intermetallic Sr3In2 (C2/c); r²SCAN; states at the Fermi level per eV per atom of its element (Sr 4d) 0.50; states at the Fermi level per eV per atom of its element (In 5s) 0.023; states at the Fermi level per eV per atom of its element (In 5p) 0.80
VCoRh2 (P4/mmm); r²SCAN; states at the Fermi level per eV per atom of its element (V 3d) 0.64; states at the Fermi level per eV per atom of its element (Co 3d) 0.93; states at the Fermi level per eV per atom of its element (Rh 4d) 0.34
intermetallic CaPd4Bi2 (P4_2/mnm); r²SCAN; states at the Fermi level per eV per atom of its element (Ca 3d) 0.25; states at the Fermi level per eV per atom of its element (Pd 4d) 0.29; states at the Fermi level per eV per atom of its element (Bi 6s) 0.016; states at the Fermi level per eV per atom of its element (Bi 6p) 0.52
intermetallic Ni3Pt (P6_3/mmc); r²SCAN; states at the Fermi level per eV per atom of its element (Ni 3d) 0.98; states at the Fermi level per eV per atom of its element (Pt 5d) 0.35
intermetallic BaPt4In6 (P-6m2); r²SCAN; states at the Fermi level per eV per atom of its element (Ba 5d) 0.33; states at the Fermi level per eV per atom of its element (Pt 5d) 0.25; states at the Fermi level per eV per atom of its element (In 5s) 0.080; states at the Fermi level per eV per atom of its element (In 5p) 0.27
intermetallic YCo3Ni2 (P6/mmm); r²SCAN; states at the Fermi level per eV per atom of its element (Y 4d) 0.42; states at the Fermi level per eV per atom of its element (Co 3d) 1.06; states at the Fermi level per eV per atom of its element (Ni 3d) 0.62
intermetallic MnNi4 (Immm); r²SCAN; states at the Fermi level per eV per atom of its element (Mn 3d) 0.19; states at the Fermi level per eV per atom of its element (Ni 3d) 0.71
FePd3Pt4 (C2/m); r²SCAN; states at the Fermi level per eV per atom of its element (Fe 3d) 0.53; states at the Fermi level per eV per atom of its element (Pd 4d) 0.80; states at the Fermi level per eV per atom of its element (Pt 5d) 0.81
intermetallic CaIrZnGa (Cmc2_1); r²SCAN; states at the Fermi level per eV per atom of its element (Ca 3d) 0.36; states at the Fermi level per eV per atom of its element (Ir 5d) 0.52; states at the Fermi level per eV per atom of its element (Zn 3d) 0.014; states at the Fermi level per eV per atom of its element (Ga 4s) 0.056; states at the Fermi level per eV per atom of its element (Ga 4p) 0.68
intermetallic BaCa2Ag3 (P4/mmm); r²SCAN; states at the Fermi level per eV per atom of its element (Ba 5d) 1.13; states at the Fermi level per eV per atom of its element (Ca 3d) 0.68; states at the Fermi level per eV per atom of its element (Ag 4d) 0.029
intermetallic HfRh5Zn2 (I4/mmm); r²SCAN; states at the Fermi level per eV per atom of its element (Hf 5d) 0.25; states at the Fermi level per eV per atom of its element (Rh 4d) 0.54; states at the Fermi level per eV per atom of its element (Zn 3d) 0.015
intermetallic BaRuAl4 (Pmma); r²SCAN; states at the Fermi level per eV per atom of its element (Ba 5d) 0.55; states at the Fermi level per eV per atom of its element (Ru 4d) 0.75; states at the Fermi level per eV per atom of its element (Al 3p) 0.40